First-principles data

According to PET-MAD-S 1.6 (machine-learned potential), a (10-11)-oriented trigonal Te surface [P3_121] (d_slab = 11.6 Å) has a surface energy σ of 0.49 J/m^2.

At the r²SCAN+rVV10 level, a (100)-oriented Pb2 Rh1 surface [I4/mcm] shows a surface energy σ of 0.81 J/m^2.

According to GGA-PBE, a (11-20)-oriented Ni2 Th1 surface [P6/mmm] (non-spin-polarized) has a surface energy σ of 1.51 J/m^2.

When InP (F-43m) is measured, the surface energy is 0.86 J/m² ((110) face, fracture surface energy). According to r²SCAN+rVV10, a (100)-oriented zinc-blende InP surface [F-43m] has a surface energy σ of 1.09 J/m^2.

According to r²SCAN, the (0001) surface of Mg2ThN2 [P-3m1] has a surface energy σ of 0.59 J/m^2.

According to CHGNet 0.3.0 (machine-learned potential), a (010)-oriented MnP-type NiSi surface (d_slab = 5.1 Å) has a surface energy σ of 1.41 J/m^2.

According to GGA-PBEsol, a (110)-oriented Hf1 N2 Zr1 surface [P4/mmm] (d_slab = 11.3 Å) has a surface energy σ of 1.64 J/m^2.

At the GGA-PBE level, a (100)-oriented Ag2 Na2 O1 Te1 surface [Cmm2] (d_slab = 8.2 Å) shows a surface energy σ of 0.10 J/m^2.

According to r²SCAN+rVV10, a (111)-oriented In1 Ni4 Y1 surface [F-43m] (non-spin-polarized) has a surface energy σ of 2.05 J/m^2.

At the r²SCAN level, a (100)-oriented Pt1 Ti3 surface [Pm-3m] shows a surface energy σ of 2.20 J/m^2.

According to r²SCAN+rVV10, the (001) surface of Th2N2Te [I4/mmm] has a surface energy σ of 0.92 J/m^2.

At the RPBE level, a (11-20)-oriented Al1 As1 Ga2 P2 surface [P3m1] (d_slab = 5.9 Å) (remark: doubtful: it includes the strain energy of another functional's geometry) shows a surface energy σ of 0.67 J/m^2.